[PBE] Co2Y3Si3 (Cmcm): cell volume (32 atoms) = 581.4 Å³
[r2SCAN] FeAl (Pm-3m) (remark: doubtful: the cell's symmetry or starting geometry may have kept it from a lower structure): cell volume = 25.14 Å³, number of atoms in the cell = 2
[PET-OMAD-S (machine-learned potential)] PdLaGe2Si (I4mm): cell volume = 190.2 Å³, number of atoms in the cell = 10, volume per atom = 19.02 Å³
[PBE] GaInS3 (R3c): cell volume V (hexagonal axes, Z = 6) = 623.4 Å³
[PET-MAD-S 1.6 (machine-learned potential)] NbHf3C2Si2 (P3m1): unit cell volume = 120.4 Å³, number of atoms in the cell = 8, volume per atom = 15.05 Å³
[r2SCAN] rubidium tribromoplumbate (R-3c): volume of the conventional unit cell (hexagonal axes) = 1182 Å³, number of formula units Z = 6
[r2SCAN] CaRuPb2O6 (R-3): cell volume V (hexagonal axes, Z = 3) = 413.3 Å³
[r²SCANh] Sc7Au8MnS16 (C2/m): unit-cell volume (64 atoms) = 1439 Å³
[PET-MAD-S 1.6+D3(BJ) (machine-learned potential)] AsSbSeTe2 (R3m): unit cell volume (hexagonal axes) = 430.3 Å³, number of atoms in the cell = 15, volume per atom = 28.69 Å³
[rev-vdW-DF2] GaBN2 (P3m1): unit cell volume = 144.8 Å³, number of atoms in the cell = 12
[r2SCAN] InGaCa (P63/mmc) (remark: doubtful: it relaxed to a cell whose proportions differ from the given one's by over 8%): unit cell volume = 298.5 Å³, number of atoms in the cell = 12
[BLYP+SOC] AcSCl (F-43m): cell volume V = 371.4 Å³, number of atoms in the cell = 12